First-principles data

r²SCAN gives HgZn2Te3 (P3m1) a unit cell volume of 184.7 Å³, a number of atoms in the cell of 6 and a volume per atom of 30.78 Å³.
DFT-LDA gives PbCd3Se2Te2 (Pm) a unit cell volume (16 atoms) of 500.1 Å³.
r²SCAN gives Ba2SrUO6 (Fm-3m) a unit cell volume of 708.0 Å³ and a number of atoms in the cell of 40.
rev-vdW-DF2 gives tetradymite-type Sb2SeTe2 (R-3m) a unit cell volume (hexagonal axes) of 463.3 Å³ and a number of atoms in the cell of 15.
r²SCAN predicts that Ag3Zn2In (Pmmn) has a unit cell volume of 206.0 Å³ and a number of atoms in the cell of 12.
MACE-MPA-0 (machine-learned potential) gives SnSi7Ge7C (R3m) a unit cell volume (hexagonal axes) of 1009 Å³ and a number of formula units Z of 3.
GGA-PBEsol predicts that TaNbO5 (Cm) has a unit cell volume (14 atoms) of 247.8 Å³.
r²SCAN predicts that TlNbS3 (P63mc) has a unit cell volume of 254.0 Å³ and a number of atoms in the cell of 10.
r²SCAN gives Hf4Ag3Au (P4mm) a unit cell volume (8 atoms) of 154.2 Å³ and a volume per atom of 19.28 Å³.
PET-OMat-S (machine-learned potential) gives Sc5Fe (P-1) a unit cell volume (6 atoms) of 130.0 Å³.
r²SCAN predicts that BaPtZn2Ga (Imm2) has a unit cell volume (Z = 2) of 215.1 Å³ and a volume per atom of 21.51 Å³.
TPSS predicts that Ti2IrB2 (P4/mbm) has a unit cell volume (Z = 2) of 110.3 Å³.
PET-OMat-S (machine-learned potential) predicts that MgTaRh2 (I4/mmm) has a unit cell volume of 124.4 Å³, a number of atoms in the cell of 8 and a volume per atom of 15.55 Å³.
GGA-PBEsol predicts that ilmenite CdTiO3 (R-3) has a unit cell volume (hexagonal axes) of 353.3 Å³, a number of formula units Z of 6 and a volume per atom of 11.78 Å³.
optB88-vdW predicts that CaMgSiO4 olivine has a unit cell volume (28 atoms) of 343.6 Å³ and a volume per atom of 12.27 Å³.
PET-OMat-S (machine-learned potential) gives MnFe3PtPd (Pmm2) a unit cell volume of 76.32 Å³, a number of formula units Z of 1 and a volume per atom of 12.72 Å³.
r²SCAN predicts that K7Au5Sb4O16 (P2) has a unit cell volume (Z = 1) of 504.2 Å³.
r2SCAN+rVV10 gives NaPtGa2 (R-3m) a unit cell volume (hexagonal axes, 24 atoms) of 465.8 Å³.
r2SCAN+rVV10 gives AuPd4In (Cmmm) a unit cell volume of 189.9 Å³, a number of formula units Z of 2 and a volume per atom of 15.83 Å³.
PET-OMat-S (machine-learned potential) gives MgCoO2 (R-3m) a unit cell volume (hexagonal axes) of 116.2 Å³ and a number of formula units Z of 3.
r²SCAN gives Ca2MnAl3 (P63/mmc) a unit cell volume (24 atoms) of 503.0 Å³.
HSE gives Ag2Sc2SSe3 (C2) a unit cell volume of 432.5 Å³ and a number of formula units Z of 2.
r²SCAN predicts that Nb2Mo2AlC3 (P63/mmc) has a unit cell volume (16 atoms) of 199.5 Å³.
HSE predicts that MgZn2AsClI2 (Pm) has a unit cell volume of 217.1 Å³, a number of atoms in the cell of 7 and a volume per atom of 31.01 Å³.
r2SCAN+D3(BJ) gives ZrS2Br2 (C2/m) a unit cell volume of 527.8 Å³ and a number of formula units Z of 4.
GGA-PBEsol gives LiRhAl2 (Fm-3m) a unit cell volume (16 atoms) of 214.1 Å³.
MACE-MPA-0 (machine-learned potential) gives Na2LaScSeS3 (Pm) a unit cell volume (8 atoms) of 192.6 Å³.
r²SCAN gives Zr2W3Si4 (Pnma) a unit cell volume (Z = 4) of 560.5 Å³.
r²SCAN gives Ba4Ag6F19 (I23) a unit cell volume of 919.3 Å³ and a number of formula units Z of 2.
GGA-PBEsol predicts that Li2TlAsO4 (I-42m) has a unit cell volume (Z = 2) of 211.5 Å³.
r²SCAN gives ilmenite NaSbO3 (R-3) a unit cell volume (hexagonal axes, Z = 6) of 387.2 Å³.
r2SCAN+rVV10 gives Cu2CdSiSeS3 (Cm) a unit cell volume of 313.8 Å³ and a number of formula units Z of 2.